DFT results

Ga2GeSe4 in R-3m by r2SCAN+D4 -> crystallographic density D$_{x}$ 5.06 g/cm^3